Simulation summary

[r2SCAN+rVV10] L12 Fe3Pt (Pm-3m): net magnetic moment = 9.37 μB per formula unit
[r2SCAN+rVV10] tetragonal Pb₄CrSn₁₁Te₁₆ (I4/mmm): magnetic moment = 4.03 μB/formula unit
[r2SCAN] monoclinic Rb₃Cr₂US₆ (C2/m): total magnetic moment = 9.0 μB/formula unit
[PBE+U] rhombohedral Ca₂LaFeO₆ (R3̄) (remark: another spin order may be lower): magnetic moment per formula unit = 3.0 μB
[r2SCAN+rVV10] trigonal Fe₂AlN₃ (P3m1): magnetic moment = 0.00 μB per formula unit
[SCAN] double perovskite Ba₂CoMoO₆ (remark: other calculations of this phase find no net moment): total spin moment = 3.0 μB/formula unit
[r2SCAN+rVV10] C10H10CuN6O6 (P-1): net moment per formula unit = 1.00 μB
[HSE06] tetragonal Pd₄NiPt₄ (I4/mmm): total magnetic moment per formula unit = 4.84 μB